First-principles data

DFT-r2SCAN predicts that Mn3FeNiBi2 in Ima2 has a net magnetic moment μ of 2.16 Bohr magnetons per atom.
DFT-r2SCAN gives HfRe in Pm-3m a net magnetic moment μ of 0.00 Bohr magnetons per atom.
r2SCAN+rVV10 predicts that triclinic Br8Cu2KPd in No. 2 has a net magnetic moment μ of 0.00 Bohr magnetons per atom.
DFT-HSE06 predicts that monoclinic Fe4GaZn in No. 12 has a net magnetic moment μ of 1.72 Bohr magnetons per atom.
DFT-r2SCAN predicts that cubic Ba2MgMnO6 in No. 225 has a net magnetic moment μ of 0.10 Bohr magnetons per atom.
r2SCAN+rVV10 gives triclinic Mg2Sc2Se5 in No. 2 a net magnetic moment μ of 0.00 Bohr magnetons per atom.
DFT-r2SCAN gives hexagonal CoIn2Sc6 in No. 189 a net magnetic moment μ of 0.33 Bohr magnetons per atom.
DFT-r2SCAN gives TaFe2Ni9 in P4/mmm a net magnetic moment μ of 0.00 Bohr magnetons per atom.
r2SCAN+U gives CaLaMn2O6 in P21/m a net magnetic moment μ of 0.70 Bohr magnetons per atom.
DFT-r2SCAN gives KSr3Nb4O12 in Im-3m a net magnetic moment μ of 0.00 Bohr magnetons per atom.
DFT-HSE06 predicts that orthorhombic Co3NiPd4 in No. 25 (uniaxial strain ε = -1% along [010]) has a net magnetic moment μ of 1.08 Bohr magnetons per atom.
DFT-HSE06 predicts that tetragonal Al3CuPr in No. 107 (using the PrAgAl3 cell parameters) has a net magnetic moment μ of 0.41 Bohr magnetons per atom.
DFT-r2SCAN gives hexagonal Al2Be3Fe in No. 194 a net magnetic moment μ of 0.00 Bohr magnetons per atom.
DFT-r2SCAN predicts that Mg2Pd5Sn in Pbam has a net magnetic moment μ of 0.00 Bohr magnetons per atom.
DFT-r2SCAN gives hexagonal Ti3Zr4 in No. 176 a net magnetic moment μ of 0.00 Bohr magnetons per atom.
DFT-r2SCAN predicts that Ca2AgCuO4 in Cmce has a net magnetic moment μ of 0.00 Bohr magnetons per atom.